{"compound": "ZnNa2GeO4", "space_group": "Pc", "method": "HSE06", "computed Eg^dir [eV]": 4.62}
{"compound": "K2MgS2", "space_group": "Ibam", "method": "HSE06", "computed Eg^dir [eV]": 4.25, "computed electronic band gap Eg with SOC included [eV]": 3.98}